crystal  symmetry  system  functional  median speed of the phonons responsible for heat conduction along the easiest heat-flow direction [km s⁻¹]  κ-weighted median phonon lifetime for transport along the most conductive direction [ps]
AuAsSe  Cm, monoclinic  temp. 300 K  r²SCAN+rVV10  1.5  24
SrEr2O4  Pnma, orthorhombic  temp. 300 K  r2SCAN meta-GGA  2.1  6.6